Task: estimate the MACE-MPA-0 (machine-learned potential) result for Cd5S2Se2Te in P1 (Cm order with 58% unlike pairs).
Answer: energy relative to the C2/m order 1.308 meV/atom

Q: What does r2SCAN+rVV10 give for amorphous Si90Ge10 oxide (remark: a learned potential made the glass; this method failed its lab check; its conductivities tend to be low)?
A: The Allen-Feldman thermal conductivity (600 K) is 1.04 W/(m K).

Q: What does r2SCAN+rVV10 give for triclinic ZnInGaTe₂S₂ in P1?
A: The bulk over shear modulus is 1.87, the longitudinal sound speed is 3.68 km/s, the transverse sound speed is 2.06 km/s, the mean sound speed is 2.29 km/s, the Debye temperature is 227 K and the minimum lattice thermal conductivity is 0.48 W/(m K).

Task: estimate the r2SCAN+rVV10 result for monoclinic HfTa₂Te₆ (hafnium tantalum telluride) in C2/m (remark: metallic, and in good metals electrons carry most of the heat).
Answer: bulk over shear modulus 1.45, longitudinal sound speed 2.64 km/s, transverse sound speed 1.58 km/s, mean sound speed 1.75 km/s, Debye temperature 171 K and minimum lattice thermal conductivity 0.35 W/(m K)

Task: estimate the r2SCAN result for tetragonal LaPt₂P₂ (lanthanum platinum phosphide) in P4/nmm.
Answer: mean Bader basin volume (La) 19.8 Å³, mean Bader basin volume (Pt) 19.6 Å³ and mean Bader basin volume (P) 15.6 Å³

Q: What does r2SCAN give for tetragonal BaCaSi (barium calcium silicide) in P4/nmm (T = 600 K)?
A: The frequency below which heat is carried (50%) is 60 cm-1 and the frequency below which heat is carried (90%) is 175 cm-1.

Q: What does r2SCAN give for orthorhombic Sr-Au-Sn compound Sr₃Au₂Sn₃ in Cmcm?
A: The states at Fermi level with spin-orbit coupling is 0.41 per eV per atom.

Q: What does LDA give for trigonal Rh-Al compound Rh₂Al₃ (10-10) in P-3m1 (film thickness 10.8 Å) (remark: doubtful: it includes the strain energy of another functional's geometry)?
A: The surface energy is 2.3 J/m2.

Task: estimate the r2SCAN result for monoclinic Cu₁₃Ta₂Nb₁₀O₃₆ (copper tantalum niobium oxide) in C2/m.
Answer: density 5.35 g/cm³, cohesive energy 5.93 eV/atom and states at Fermi level 0.181 per eV per atom

Q: What does r2SCAN give for trigonal Li-Ce-Bi compound Li₃CeBi₂ in P-3m1?
A: The energy above hull is 0.0 meV/atom, the cohesive energy is 3.06 eV/atom, the density is 6.62 g/cm³ and the formation energy with spin-orbit coupling is -0.826 eV/atom.

Task: estimate the HSE06 result for MgZnSn2As4 in I-4.
Answer: calculated band gap 1.0 eV

Q: What does r2SCAN give for monoclinic BaGa₅Si₃ (barium gallium silicide) in P2₁/m?
A: The energy of formation is -0.2 eV/atom.

Task: estimate the r2SCAN result for monoclinic Zn₂TeO₅ in C2/c (T = 300 K).
Answer: lattice thermal conductivity within one 100 nm grain (a) 2.5 W/(m K), lattice thermal conductivity within one 100 nm grain (b) 2.2 W/(m K) and lattice thermal conductivity within one 100 nm grain (c) 3.5 W/(m K)

Q: What does r2SCAN give for W3Ru on amorphous ZrO2 (remark: a learned potential made the glass; this method failed a lab check: effective work function on HfO₂)?
A: The effective work function is 4.128 eV.

Task: estimate the r2SCAN+rVV10 result for C13H13N3O4 in Pc.
Answer: calculated least direct gap 1.97 eV

Q: What does r2SCAN give for the (11-1) surface plane of monoclinic Ca₂Fe₂N₃ (calcium iron nitride) in C2/m?
A: The surface energy is 1.0 J/m2.

Q: What does r2SCAN+rVV10 give for P63/mmc Sm(0001) on Fm-3m BaF2(111)?
A: The shortest distance across is 2.39 Å and the interface dipole is 1.82 eV.

Q: What does PBEsol give for tetragonal Ti-Ru-Ni-Al compound TiRuNiAl in P4mm?
A: The density of states within about 0.2 eV of the Fermi level is 0.373 states/eV per atom, the mean Fermi velocity is 3.671 10⁵ m/s, the shear modulus (Hill average) is 96.89 GPa, the Young's modulus (Hill average) is 250.1 GPa, the elastic constant C11 is 319.8 GPa and the elastic constant C12 is 153.8 GPa.

Q: What does r2SCAN give for interstitial H in Sc4InN3 in P63/mmc?
A: The binding energy of one added H atom is 0.07 eV, the volume that one added H atom takes up is 2.5 Å³ and the change of the cell's net moment with one H atom added is 0.00 μB.

Q: What does HSE06 give for orthorhombic Sr₂BiGaSe₅ (strontium bismuth gallium selenide) in Cmc2₁?
A: The calculated least direct gap is 1.97 eV, the calculated band gap with spin-orbit coupling is 1.58 eV and the calculated least direct gap with spin-orbit coupling is 1.83 eV.

Q: What does r2SCAN+rVV10 with HSE06 band edges give for substitutional fluorine on the tellurium site in orthorhombic Cs₂Te₃ (cesium telluride) in Cmc2₁ (site 8b, x/a = 0.25, y/b = 0.33, z/c = 0.85)?
A: The zero phonon line (electron capture at charge +1) is 0.62 eV, the relaxation energy (electron capture at charge +1) is 0.25 eV, the mean phonon energy (electron capture at charge +1) is 9 meV, the lower bound on the Huang Rhys factor (electron capture at charge +1) is 29.1, the classical barrier to nonradiative capture (electron capture at charge +1) is 0.13 eV and the emission peak if radiative (electron capture at charge +1) is 0.37 eV.

Task: estimate the LDA result for tetragonal Co-Pt-In compound CoPt₆In in P4/mmm (remark: not the ground state).
Answer: energy of formation -0.2 eV/atom

Task: estimate the r2SCAN result for monoclinic Mg₂Ge₃O₈ in C2/m (T = 600 K).
Answer: cubic forces at classical thermal displacements percent of harmonic 18, four phonon percent of heat carrying phonons scattering 6 and tunnelling percent of conductivity 9

Q: What does r2SCAN+rVV10 give for orthorhombic YSc₂Te (yttrium scandium telluride) in Cmcm?
A: The elastic constant (C11) is 109 GPa, the elastic constant (C12) is 40.3 GPa, the elastic constant (C13) is 50.0 GPa, the elastic constant (C22) is 129 GPa, the elastic constant (C23) is 40.9 GPa and the elastic constant (C33) is 111 GPa.